Simulation summary

At the r2SCAN level, tetragonal TiMnGa₂ [#123] shows a ΔHf of -0.40 eV/atom.

At the r2SCAN level, tetragonal MgHg₂ [#139] shows a ΔHf of -0.13 eV/atom. In the lab, it shows a formation enthalpy of -60.5 kJ/mol (298 K, Knudsen effusion mass spectrometry).

According to SCAN+rVV10, orthorhombic Mo₃C [#71] (remark: doubtful: it includes the strain energy of another functional's geometry) has a ΔHf of 0.04 eV/atom.

At the r2SCAN level, rhombohedral SbGa₄PAs₄ [#160] shows a ΔHf of -0.25 eV/atom.

At the rSCAN level, MgBi2O6 [P-31m] shows a ΔHf of -1.33 eV/atom.

At the r2SCAN level, CuAg3In2 [P2/m] shows a ΔHf of 0.02 eV/atom.

According to r2SCAN, orthorhombic Mg₆Ag₂Al [#71] has a ΔHf of -0.07 eV/atom.

According to rev-vdW-DF2, a two-dimensional (2D) nanosheet of rhombohedral TiVSnS₆ [#146] (1 monolayer) has a ΔHf of -0.83 eV/atom.

At the r2SCAN level, Zr2Cr3Si5 [Ibam] shows a ΔHf of -0.39 eV/atom.

At the vdW-DF-cx level, tetragonal CuAs₂O₄ [#135] shows a ΔHf of -1.04 eV/atom.

At the r2SCAN level, tetragonal La₂Ni₄GeP₃ [#115] shows a ΔHf of -0.98 eV/atom.

According to r2SCAN+rVV10, Y2Cu3As4 [P4/nmm] has a ΔHf of -0.79 eV/atom.